Computed values

Calculations on a defect pair of a carbon-for-oxygen substitution and a tantalum-for-hafnium substitution (C(O)–Ta(Hf)) in monoclinic hafnium oxide (space group P2_1/c, monoclinic) with DFT-HSE06 (remark: C_O–Ta_Hf(+7) may not be converged; the host may rearrange around C_O(+6); C_O(+6) may not be converged) yield a pairing energy for (C(O)–Ta(Hf)) (q = +7) formed from C(O) (q = +6) + Ta(Hf) (q = +1) (positive means attraction) of -1.99 eV.